First-principles data

Crystal; Symmetry; Functional; vib. entropy (50 K) [J/(mol K)]; vib. entropy (100 K) [J/(mol K)]; vib. entropy (200 K) [J/(mol K)]; vib. entropy (298 K) [J/(mol K)]; vib. entropy (600 K) [J/(mol K)]; vib. entropy (1000 K) [J/(mol K)]
rhombohedral Ga4CdAs4Se; R3m, No. 160; r²SCAN; 47; 126; 257; 347; 516; 642
rhombohedral ordered Hg0.2Cd0.8Te; R3m, No. 160; r2SCAN+rVV10; 24.4; 48.6; 79.8; 99.0; 133.4; 158.8
rhombohedral Zr3O; R32, No. 155; r²SCAN; 6.8; 30.4; 75.2; 108.8; 174.0; 224.0
tetragonal SnZn2SiAs4; I-4, No. 82; r²SCAN; 31.2; 90.4; 191.2; 262.4; 396.0; 496.8